Simulation summary

Q: What does r²SCAN give for CuHf<sub>4</sub>Ir (P4/mmm)?
A: The interstitial electron count per f.u. is 0.26.

Q: What does r²SCAN give for Ag<sub>3</sub>HfZr (P4/nmm)?
A: The interstitial electron count per f.u. is 0.05.

Task: estimate the r²SCAN result for Y5Sc (P-62m).
Answer: interstitial electron count per f.u. 0.49

Task: estimate the r²SCAN result for Y16Mg3Pd4Al (R3m).
Answer: interstitial electron count per f.u. 0.57

Q: What does r²SCAN give for AuLa<sub>12</sub>Ni<sub>6</sub> (Im-3)?
A: The interstitial electron count per f.u. is 0.45.

Task: estimate the r²SCAN result for Ca<sub>2</sub>Ge<sub>3</sub>Mg<sub>6</sub> (P-62m).
Answer: interstitial electron count per f.u. 1.41